Computed values

formula	symmetry	method	average Bader volume of K [Å^3]	average Bader volume of Pu [Å^3]	average Bader volume of Cl [Å^3]	average Bader volume of F [Å^3]
K2PuCl4F2	P-1	r2SCAN+U	21.1	17.6	34.5	17.1